Computed values

Task: estimate the r²SCAN+rVV10 result for magnesium hydroxide (0001) deposited on tungsten disilicide (001) (remark: this method missed its lab check).
Answer: out-of-plane static dielectric constant of the film material (bulk value) 4.10 and bulk high-frequency dielectric constant of the film material along the film normal 2.56

Task: estimate the r²SCAN with HSE06 band edges result for amorphous zirconia covered by Fe3Ca (remark: a learned potential made the glass; doubtful).
Answer: p-type SBH 4.375 eV

Task: estimate the r2SCAN meta-GGA result for the (114) Cu6ZnFe2Ge3S12 surface (I-4, No. 82) (remark: may be polar).
Answer: surface energy 0.57 J m⁻²

Q: What does r²SCAN+rVV10 give for NaGeSbO5 (C2/c, No. 15)?
A: The formation enthalpy is -1.86 eV/atom.

Q: What does r2SCAN meta-GGA give for La6IrPd2 (P21/c, No. 14)?
A: The ⟨V_Bader⟩(La) is 30.7 Å³, the ⟨V_Bader⟩(Ir) is 32.2 Å³ and the ⟨V_Bader⟩(Pd) is 34.3 Å³.

Task: estimate the r²SCAN+U+rVV10 shifted to the HSE06 gap result for FeBr2Cl (Imm2, No. 44).
Answer: index of refraction along a at a wavelength of 589 nm 2.57, refractive index at 589 nm for light polarized along b 2.31 and c-axis refractive index at 589 nm 2.29

Task: estimate the r2SCAN meta-GGA result for Pb4Hf3TiO12 (Pm, No. 6).
Answer: magnetization M 0.00 μB per atom

Q: What does r2SCAN meta-GGA give for the 119Sn Mössbauer resonance in In2USnBr8 (P-1, No. 2)?
A: The δ_IS (Sn, rel. to CaSnO3 or SnO2) is 4.18 mm/s, the quadrupole splitting ΔE_Q of Sn is 0.66 mm/s, the electric field gradient V_zz at Sn is -7.81 ×10²¹ V/m² and the η of the EFG at Sn is 0.39.

Task: estimate the r2SCAN meta-GGA result for K2SrPuF8 (I-4m2, No. 119).
Answer: effective DOS N_v (T = 300 K) 1.5e+21 per cm³, separation of the two highest valence bands in the VBM spin channel 0.14 eV and energy spacing ΔE between the α- and β-spin valence-band tops 1.90 eV

Q: What does r2SCAN meta-GGA give for BaPdAg2In (Imm2, No. 44)?
A: The σ_abs/V for a small spherical nanoparticle in water at λ = 400–700 nm is 29 μm²/μm³ and the σ_abs/V for a small spherical nanoparticle in water at λ = 700–1350 nm is 5.3 μm²/μm³.

Task: estimate the r²SCAN+SOC result for valence-band holes in YbGa5 (I4/mmm, No. 139) (remark: The undoped crystal's own electrons and holes change the coefficient by 10 μV/K or more up to 10²¹ per cm³ at 300 K, up to 10²¹ at 600 K and up to 10²¹ at 900 K, and the second set's often at heavier doping and lower temperature too. Those values, of which some even have their sign reversed, hang on the overlap, and on giving electrons and holes the same relaxation time. r2SCAN can close a real gap).
Answer: Seebeck coefficient S at T = 300 K and doping concentration 1e+18 cm⁻³ -26 uV/K, Seebeck coefficient S at T = 300 K and doping concentration 1e+19 cm⁻³ -27 uV/K, Seebeck coefficient S at T = 300 K and doping concentration 1e+20 cm⁻³ -28 uV/K and Seebeck coefficient S at T = 300 K and doping concentration 1e+21 cm⁻³ -37 uV/K

Task: estimate the r²SCAN+rVV10 with HSE06 band edges result for O on Sb's site in Ca5Ga2Sb6 (Pbam) (site 4h at 0.02 0.4 0.5, in the growth that favours it most).
Answer: energy of formation for net charge -1 with the electron chemical potential at the VBM 1.42 eV